Mo2N(001) [Pbcn, No. 60], Mo-terminated, with N beneath / r2SCAN meta-GGA / directionally averaged tensile surface stress 3.5 N/m
Ca2RhPd3As4 [P-4m2] / r2SCAN meta-GGA / unscreened plasma frequency 3.81 eV / r.m.s. Fermi speed 4.26 ×10⁵ m/s / product of resistivity and mean free path 16.8 ×10⁻¹⁶ Ω m² / ħω_p,min 3.13 eV / maximum Drude plasma frequency 4.11 eV / ρ0λ along the best axis 13.7 ×10⁻¹⁶ Ω m²
CsRb2VSe4 [I-42m] / r2SCAN with spin–orbit coupling / r²SCAN energy gap with spin-orbit interaction 1.43 eV
Cs3H7Pd [P4/mbm, No. 127] / r2SCAN shifted to the HSE06 gap / refractive index perpendicular to the c axis at 589 nm 1.87 / c-axis refractive index at 589 nm 1.89